First-principles data

* MoO3(100) (Pnma)/ScF3(110) (Pm-3m) stack: r2SCAN+rVV10 work of separation 0.390 J/m², shortest distance across 2.48 Å, interface dipole -1.61 eV